Computed values

We ran GGA-PBEsol on Mn3CoSi (No. 198) and found that its formation energy is -0.26 eV/atom.

When Sc8As3PTe4 (No. 166) is calculated with r2SCAN meta-GGA, the states at the Fermi level per eV per atom of its element (Sc 3d) is 0.81, the states at the Fermi level per eV per atom of its element (As 4s) is 0.004, the states at the Fermi level per eV per atom of its element (As 4p) is 0.056, the states at the Fermi level per eV per atom of its element (P 3p) is 0.047, the states at the Fermi level per eV per atom of its element (Te 5s) is 0.004 and the states at the Fermi level per eV per atom of its element (Te 5p) is 0.082.

We ran r²SCAN with HSE06 band edges on the magnesium self-interstitial in β-magnesium pyrophosphate (No. 12) (remark: further charges may be stable) and found that its transition level above valence band (+2/0) is 4.94 eV and its transition level below conduction band (+2/0) is 2.56 eV.

We ran r2SCAN meta-GGA on Co5Ir (No. 65) and found that its interband ε2 (0.5 eV) is 70, its interband ε2 (0.75 eV) is 39, its interband ε2 (1 eV) is 33, its interband ε2 (1.25 eV) is 37, its interband ε2 (1.5 eV) is 32 and its interband ε2 (2 eV) is 26.

When Rh5IrZn6 (Cmmm) is calculated with r2SCAN meta-GGA, the interband ε2 (0.5 eV) is 29, the interband ε2 (0.75 eV) is 17, the interband ε2 (1 eV) is 11, the interband ε2 (1.25 eV) is 8.3, the interband ε2 (1.5 eV) is 7.2 and the interband ε2 (2 eV) is 9.6.

We ran r2SCAN meta-GGA on Y6C2NS3 (No. 12) (remark: metallic, and in good metals electrons carry most of the heat) and found that its bulk over shear modulus is 1.41, its longitudinal sound speed is 6.74 km/s, its transverse sound speed is 4.07 km/s, its mean sound speed is 4.50 km/s, its Debye temperature is 506 K and its minimum lattice thermal conductivity is 1.2 W/(m K).

We ran HSE06 hybrid DFT on AgScTe2O8 (No. 65) and found that its calculated least direct gap is 0.88 eV, its calculated band gap with spin-orbit coupling is 0.88 eV and its calculated least direct gap with spin-orbit coupling is 0.88 eV.

When trigonal SiO2(10-10) covered by YFeO3(110) is calculated with r²SCAN+rVV10, the shortest distance across is 1.64 Å.

When the (010) surface of Pd5Au (No. 12) (slab thickness = 16.6 Å) is calculated with mBEEF, the calculated band gap is 0.00 eV.

When iron metagermanate clinopyroxene (No. 15) is calculated with r²SCAN+U, the shear modulus is 52.8 GPa, the Young's modulus is 139 GPa, the Poisson ratio is 0.31, the density is 5.11 g/cm³, the hydrostatic bulk modulus is 119 GPa and the universal anisotropy index is 0.44. Measurements on FeGeO3 (phase not stated) find a bulk modulus of 90 GPa.

When magnesium at the titanium position in Ruddlesden-Popper Ca3Ti2O7 is calculated with the study of a defect (r²SCAN, against HSE06's band edges), the defect's formation energy in mid-gap, under the growth that favours it is 0.68 eV.

When ZrMn4Pt15 (No. 123) is calculated with r2SCAN meta-GGA, the electrons per atom (filled shells, Zr 4d) is 2.9, the band centre from the Fermi level (filled shells, Zr 4d) is -3.77 eV, the electrons per atom (filled shells, Mn 3d) is 5.5, the band centre from the Fermi level (filled shells, Mn 3d) is -2.85 eV, the electrons per atom (filled shells, Pt 5d) is 9.0 and the band centre from the Fermi level (filled shells, Pt 5d) is -3.47 eV.

We ran rigid-ion Morse (force field) on cassiterite (tin dioxide) (+4.5% shear, axes [001] and [110]) and found that its energy relative to the unstrained cell is 9.492 meV/atom and its shear stress is 5.646 GPa.

We ran r2SCAN meta-GGA on anti-Ruddlesden-Popper Na4OI2 and found that its electrons per atom (filled shells, O 2p) is 5.4, its band centre from the valence band top (filled shells, O 2p) is -0.20 eV, its electrons per atom (filled shells, I 5p) is 5.7 and its band centre from the valence band top (filled shells, I 5p) is -2.49 eV.

When HgInF (No. 129) is calculated with r2SCAN meta-GGA, the field gradient Vzz (In) is -5.87 ×10²¹ V/m², the field gradient's asymmetry (In) is 0.00, the quadrupole coupling size (In) is 110 MHz, the highest NQR line (In) is 18.3 MHz, the field gradient Vzz (F) is 0.80 ×10²¹ V/m² and the field gradient's asymmetry (F) is 0.00.

We ran r2SCAN meta-GGA on Mo2RhIr5 (No. 38) and found that its absorption of a small sphere in water (400 to 700 nm) is 5.9 μm²/μm³ and its absorption of a small sphere in water (700 to 1350 nm) is 3.2 μm²/μm³.

When the La 3d core level of LaTaO4 (Cmc21) (reference: fcc lanthanum, in space group 225) is calculated with r2SCAN meta-GGA, the initial state part of the shift is -3.28 eV.

We ran r2SCAN meta-GGA on Ag2AuAlF6 (No. 12) and found that its electron density of states mass is 1.3 m_e, its effective density of conduction states at 300 K is 3.7e+19 per cm³, its distance to the next conduction band is 3.31 eV, its hole mass is 3.7 m_e, its hole density of states mass is 6.7 m_e and its effective density of valence states at 300 K is 4.4e+20 per cm³.

When ZrB (R-3m) is calculated with r2SCAN meta-GGA, the electron phonon coupling lambda is 0.21, the three lowest branches share of lambda is 50 %, the superconducting temperature is 0.00 K, the superconducting temperature anisotropic is 0.00 K, the Sommerfeld coefficient with phonon enhancement is 1.7 mJ/(K² mol of formula units) and the states of both spins at Fermi level is 0.30 per eV per atom. Experiment gives ZrB (Fm-3m) a superconducting temperature of 3.4 K.

We ran r2SCAN meta-GGA on SrYPt4 (F-43m) and found that its plasma frequency is 4.68 eV, its rms Fermi velocity is 4.84 ×10⁵ m/s and its resistivity times mean free path is 11.7 ×10⁻¹⁶ Ω m².

When Ga2TaNb2S6 (No. 155) is calculated with r²SCAN+rVV10, the states at Fermi level with spin-orbit coupling is 0.25 per eV per atom.

We ran r2SCAN meta-GGA on Sc5Mg2Ni2Pd (No. 127) and found that its interband ε2 (0.5 eV) is 88, its interband ε2 (0.75 eV) is 64, its interband ε2 (1 eV) is 37, its interband ε2 (1.25 eV) is 24, its interband ε2 (1.5 eV) is 21 and its interband ε2 (2 eV) is 13.

When TlNbF8 (No. 38) is calculated with SCAN+rVV10, the formation energy is -2.76 eV/atom.

We ran HSE06+D3 on a nanosheet of Hf2PtSe4Te2 (No. 8) (1 ML) and found that its cleavage energy is 0.27 J/m2.

We ran r²SCAN with spin–orbit coupling on HfMnZn4 (F-43m) and found that its magnetic anisotropy constant is 0.17 MJ/m³ and its magnetic anisotropy energy is 0.093 meV per magnetic atom.

We ran r2SCAN meta-GGA on tarbuttite (zinc hydroxyphosphate) and found that its distance to the next valence band is 0.12 eV.

We ran r²SCAN+U on LaVO3 (Imma) and found that its formation energy is -3.26 eV/atom.

We ran r²SCAN+rVV10 on La4PNTe2 (No. 10) and found that its elastic constant (C46) is 15.9 GPa.

When amorphous As–Se (48 at.% As and 52 at.% Se) is calculated with HSE06 hybrid DFT (remark: a learned potential made the glass), the calculated gap without tail states is 2.075 eV.

When the SrZrxHf1−xO3 (x = 0.25)/LaGaxSc1−xO3 (x = 0.5) heterojunction, pseudomorphic on KNbO3(001) is calculated with a dielectric-dependent hybrid with spin–orbit coupling (remark: this method failed a lab check: barrier for electrons), the electron barrier from the first layer into the second is 0.808 eV.

When VIrGe (No. 216) (temperature: 300 K) is calculated with r2SCAN meta-GGA, the lattice thermal conductivity is 33 W/(m K), the isotopically pure lattice thermal conductivity is 34 W/(m K), the lattice thermal conductivity in 100 nm grains is 15 W/(m K), the lattice thermal diffusivity is 14 mm²/s, the isochoric heat capacity is 2.34 MJ/(m³ K) and the heat capacity weighted anharmonic linewidth percent of frequency is 0.33.

We ran r2SCAN meta-GGA on the (01-11) surface of α-tantalum hemicarbide (No. 164) (outermost layer Ta, subsurface C) and found that its tensile surface stress averaged over directions is 3.3 N/m.